Calculated properties

[DFT (r2SCAN)] In₇Mg₂Sr₃ (space group #166): energy width ΔE of the hyperbolic window = 0.00 eV, average interband dielectric loss factor ε″ over the 800–2500 nm band = 45